trigonal Sn$_4$NbS$_6$Se$_4$ (space group P3m1), Se-site P ($\mathrm{P_{Se}}$) (site 3 of 4), 1 in 12
functional: r²SCAN+D3(BJ)
substitution energy: 1.96 eV

orthorhombic Ti$_2$ZrN (space group Cmmm), Ti-site Nb ($\mathrm{Nb_{Ti}}$), 1 in 18
functional: DFT-PBEsol
substitution energy: 0.42 eV

trigonal ordered Mg$_{0.125}$Zn$_{0.875}$S$_{0.625}$Se$_{0.375}$ (space group P3m1), S-site Te ($\mathrm{Te_{S}}$) (site 5 of 5), 1 in 15
functional: DFT-HSE06
remark: doubtful: it includes the strain energy of another functional's geometry
substitution energy: 0.92 eV

rhombohedral perovskite CuLaO$_3$, Cu-site Al ($\mathrm{Al_{Cu}}$), 1 in 8
functional: DFT-r2SCAN
remark: doubtful
substitution energy: -6.07 eV

Mg2SiO4 (space group Cmc21), Lu substituting for Mg (4-fold site), 1 in 12
functional: PET-MAD-S 1.6 (machine-learned potential)
substitution energy: -0.30 eV

rhombohedral ordered LaAs$_{0.5}$Sb$_{0.5}$ (space group R$\bar{3}$m), Sb-site Bi ($\mathrm{Bi_{Sb}}$), 1 in 7
functional: DFT-PBEsol
substitution energy: 0.41 eV

pyrite-type PdN$_2$ (space group Pa$\bar{3}$), N-site F ($\mathrm{F_{N}}$), 1 in 32
functional: DFT-PBEsol
remark: doubtful
substitution energy: 0.34 eV

monoclinic ZnSr$_2$TeO$_6$ (space group C2/m), O-site Cl ($\mathrm{Cl_{O}}$) (5-fold site), 1 in 24
functional: SevenNet-0+D3(BJ) (machine-learned potential)
substitution energy: 2.07 eV

Mn4As6S3 (space group R3m), P substituting for As (site 2 of 4), 1 in 12
functional: rMS-RPBEl
remark: doubtful: it includes the strain energy of another functional's geometry
substitution energy: -0.21 eV

tetragonal CaSO$_4$ (space group I4$_1$/a), Ca-site Ag ($\mathrm{Ag_{Ca}}$), 1 in 8
functional: r²SCAN+D3(BJ)
substitution energy: 8.80 eV

α2-AlTi$_3$, Al-site Pd ($\mathrm{Pd_{Al}}$), 1 in 6
functional: PET-OMat-S (machine-learned potential)
substitution energy: 0.29 eV

monoclinic Sc$_3$SiTe$_2$ (space group C2/m), Te-site I ($\mathrm{I_{Te}}$) (site 2 of 3), 1 in 12
functional: DFT-HSE06
substitution energy: 1.05 eV

A15 IrTi$_3$, Ti-site Ta ($\mathrm{Ta_{Ti}}$), 1 in 24
functional: DFT-r2SCAN
substitution energy: 0.06 eV

monoclinic InCu$_3$Au (space group C2/c), In-site Pb ($\mathrm{Pb_{In}}$), 1 in 6
functional: MACE-MPA-0 (machine-learned potential)
substitution energy: 0.84 eV

trigonal Zr$_3$SSe$_3$Te$_2$ (space group P3m1), Zr-site Sc ($\mathrm{Sc_{Zr}}$) (site 3 of 3), 1 in 12
functional: rVV10
substitution energy: -0.29 eV

rhombohedral AlGa$_2$La$_4$ (space group R$\bar{3}$m), Ga-site Sn ($\mathrm{Sn_{Ga}}$), 1 in 8
functional: DFT-HSE06
substitution energy: -0.56 eV